Computed values

II-Ni₄Nb₂O₉ by HSE06 hybrid DFT -> maximum absolute local magnetic moment on Ni (atomic-sphere integration) 1.69 μ_B